Simulation summary

compound & symmetry & method & result \\
\hline
Zr$_{2}$Ni$_{2}$Sn & P4/mbm & r2SCAN meta-GGA & volume of the unit cell 170.8 Å³; number of formula units Z 2 \\
Ac$_{2}$Ir$_{3}$Sn$_{5}$ & Ibam & r2SCAN meta-GGA & unit cell volume 949.2 Å³; number of formula units Z 4 \\